Q: What does r²SCAN give for orthorhombic MnPt$_{3}$Al$_{2}$ (Imma)?
A: The minimum Pt–Al interatomic distance is 2.59 Å and the Mn–Mn nearest-neighbor distance is 2.73 Å.

Task: estimate the PBEsol result for hexagonal CoB$_{2}$ (P6$_{3}$/mmc).
Answer: lowest zone-center optical phonon frequency (negative if imaginary) 254.6 cm-1

Q: What does r²SCAN give for orthorhombic Mn$_{5}$Al (Cmmm)?
A: The single-crystal elastic constant C11 is 194 GPa, the single-crystal elastic constant C12 is 70.1 GPa, the single-crystal elastic constant C13 is -8.4 GPa, the single-crystal elastic constant C22 is 114 GPa, the single-crystal elastic constant C23 is 74.6 GPa and the single-crystal elastic constant C33 is 196 GPa.

Task: estimate the r2SCAN+rVV10 result for monolayer BiOI on ZrTe2.
Answer: rigid work of separation 0.217 J/m^2, vertical separation d$_{z}$ at the interface 3.68 Å, work function Φ of the contact 5.04 eV and sheet-induced vacuum level shift -0.0930 eV

Task: estimate the r2SCAN+rVV10 result for monoclinic TaSn$_{2}$PtS$_{8}$ (P2/m) ((001) plane strained biaxially by +1%).
Answer: unit-cell parameter a 6.263 Å, cell parameter along the b axis 3.622 Å, cell parameter along the c axis 11.49 Å, ρ$_{calc}$ 5.541 g/cm^3, average nearest-neighbor distance 2.502 Å and d$_{min}$(Sn–first shell) 2.555 Å

Q: What does r²SCAN give for monoclinic ordered TlHg$_{0.5}$Cd$_{0.5}$F$_{3}$ (C2/m)?
A: The ΔE$_{hull}$ is 20 meV per atom, the cohesive energy is 3.09 eV atom⁻¹, the ρ$_{calc}$ is 7.97 g/cm^3 and the E$_{form}$ (SOC) is -1.947 eV atom⁻¹.

Task: estimate the r²SCAN result for tetragonal Ca$_{2}$CoNi$_{3}$As$_{4}$ (P$\bar{4}$m2).
Answer: 3d-projected electron count per Co site in the occupied bands 7.9, mean energy of the filled cobalt 3d states measured from the Fermi level -2.11 eV, 3d-projected electron count per Ni site in the occupied bands 8.9, mean energy of the filled nickel 3d states measured from the Fermi level -2.17 eV, 4s-projected electron count per As site in the occupied bands 1.7 and mean energy of the filled arsenic 4s states measured from the Fermi level -11.75 eV

Task: estimate the r2SCAN+rVV10 result for orthorhombic Er$_{4}$HfAs$_{2}$Se$_{2}$S (Immm).
Answer: ρ$_{calc}$ 9.12 g/cm^3, E$_{compound}$ − E$_{competing}$ phases 84 meV per atom and N(E$_{F}$) 0.38 per eV per atom